r2SCAN+rVV10 run on TaSe₂ (tantalum diselenide) (space group Fmm2) finished: a-axis hole mass mh,a = 0.76 m_0, c-axis hole mass mh,c = 2.1 m_0, hole effective mass along [010] = 2.5 m_0
DFT (r2SCAN) run on alpha-titanium (space group P6₃/mmc) finished: PDOS(EF) of titanium 3d orbitals per eV per atom of Ti = 0.73
DFT (r2SCAN) run on RbSbC₂O₆ (space group C2/c) finished: density of states effective mass for electrons = 8.5 m_0, effective density of states at the conduction band edge at 300 K = 6.3e+20 cm^-3, gap to the next-higher conduction band = 0.23 eV, hole mass = 3.9 m_0, effective hole mass for density of states calculations = 6.4 m_0, valence band effective density of states Nv at 300 K = 4e+20 cm^-3
DFT (r2SCAN) run on ordered Sn₀.₁₂₅Si₀.₈₇₅C (space group R3m), (0001) in-plane biaxial strain of +2% finished: a = 3.202 Å, unit-cell edge length c = 61.63 Å, density = 3.745 g/cm3, mean nearest-neighbour distance = 1.899 Å, shortest C–neighbor distance in the first coordination shell = 1.844 Å, maximum first-shell bond length around carbon = 2.058 Å
DFT (PBEsol) run on SnGe₃Si₁₀ (space group R3m), (0001) in-plane biaxial strain of +1% finished: mean density of states in a window of roughly ±0.4 eV centred on EF = 0.094 states/eV per atom, strain energy = 2.254 meV atom⁻¹, mean in-plane stress (negative in compression) = 1.755 GPa
DFT (r2SCAN) run on Ca(PF6)F (space group P-1) finished: mean vibrational wavenumber of the Ca sublattice = 205 cm⁻¹, mean vibrational wavenumber of the P sublattice = 627 cm⁻¹, mean vibrational wavenumber of the F sublattice = 377 cm⁻¹
DFT (r2SCAN) run on Bi3O5 (space group C2/m) finished: ε2^inter(3 eV) = 1.9, ε2^inter(5 eV) = 5.8
WC run on MoTi₅C₆ (space group C2/m) (remark: doubtful: it includes the strain energy of another functional's geometry) finished: ΔEf = -0.87 eV/atom